We ran r²SCAN on tetragonal intermetallic Ca$_{2}$CuZn$_{3}$Ga$_{4}$ in P-4m2, #115 and found that its interband ε2 (3 eV) is 13 and its interband ε2 (5 eV) is 5.7.
When tetragonal SnCdNaTlS$_{4}$ in I-4, #82 is calculated with HSE06, the computed band gap is 2.97 eV.
We ran Stillinger-Weber (force field) on rhombohedral Zn$_{3}$Hg$_{2}$Se$_{4}$Te in R3m, #160 (at 4 GPa) and found that its lowest optical phonon at the zone centre (negative if imaginary) is 32.69 cm⁻¹.
We ran HSE06 on interstitial O in corundum-type In2O3 in R-3c and found that its transition level above valence band (+2/+1) is 0.09 eV, its transition level below conduction band (+2/+1) is 2.65 eV, its transition level above valence band (+1/0) is 0.91 eV and its transition level below conduction band (+1/0) is 1.83 eV.
When an orthorhombic Pu(100) slab in Fddd, #70 (9.6 Å film) is calculated with r²SCAN, the density of states within about 0.2 eV of the Fermi level is 2.624 states/eV per atom.
We ran PET-MAD-S 1.6 (machine-learned potential) on L12 Rh$_{3}$V (+2.4% uniaxial strain along [001]) and found that its lowest optical phonon at the zone centre (negative if imaginary) is 118.3 cm⁻¹.
We ran r²SCAN with HSE06 band edges on a V$_\text{S}$ center in chalcopyrite GaCuS$_{2}$ and found that its transition level above valence band (0/-1) is 1.68 eV, its transition level below conduction band (0/-1) is 0.47 eV, its transition level above valence band (-1/-2) is 1.94 eV and its transition level below conduction band (-1/-2) is 0.21 eV.
When hexagonal intermetallic CdScAu in P-62m, #189 (on the lattice of MgScAu) is calculated with r²SCAN, the mean distance to the nearest neighbour is 2.806 Å and the mean distance from the Cd site to its 12 nearest neighbours is 3.071 Å.